Calculated properties

## Y₂InGe (P2₁/m, #11)
r²SCAN results
cell volume per atom: 25 Å³/atom